Simulation summary

## monoclinic PdRuP6 [C2/m]
r2SCAN meta-GGA results
formation energy: -0.47 eV per atom

## tetragonal MoTi2B2 [P4/mbm]
r2SCAN meta-GGA results
average volume per atom: 11.4 Å^3/atom

## LaNiC2 [Amm2]
r2SCAN meta-GGA results
electron-phonon resistivity at 300 K: 79.2 micro-ohm cm

## cubic AlNiSi [F-43m]
r2SCAN meta-GGA results
electron-phonon resistivity at 300 K: 6.7 micro-ohm cm

## trigonal Se [P3221], -2.25% uniaxial strain along [11-20]
DFT-LDA results
calculated bandgap energy: 0.30 eV
experiment: unstrained Se (hexagonal, P3121): band gap = 1.79 eV (polycrystal, 298 K, indirect, from fit to absorption edge, photovoltaic absorption edge)

## orthorhombic Ru8B7P [Amm2], compare: mixture
RPBE results
V0 (RPBE): 10.76 Å^3/atom
formation energy computed using the RPBE functional: -0.322 eV per atom

## PbCdF4 [P4/mmm]
r2SCAN meta-GGA results
net magnetization: 0.00 Bohr magnetons per atom

## purple plague (AuAl2), +2% biaxial strain in the (001) plane, other dimensions held
DFT (PBEsol) results
electron-phonon resistivity at 300 K: 6.3 micro-ohm cm
experiment: unstrained AuAl2 (Fm-3m): resistivity = 8 μΩ cm